DFT results

Crystal	Symmetry	System	Method	Site-averaged isomer shift δIS (rel. to Ir metal) [mm/s]
V2RhIrGe2	No. 6	Mössbauer hyperfine parameters of 193Ir	DFT-r2SCAN	1.48
La7Ir2Sn2	No. 44	Mössbauer hyperfine parameters of 193Ir	DFT-r2SCAN	2.85